[r2SCAN with spin–orbit coupling] Ti3AlRbO8 (Cm): r2SCAN gap with SOC = 3.04 eV
[RPA+ on r2SCAN's orbitals] rock salt SrO, neutral O monovacancy, q = 0 (remark: this method missed its lab check): energy of formation taking half the total energy of an isolated O2 molecule as the reference = 6.79 eV